With r2SCAN, we obtain for the (114) surface of TiMn2Al5 [I4/mmm] an E<sub>ads</sub>(Cl) from r2SCAN of -1.525 eV.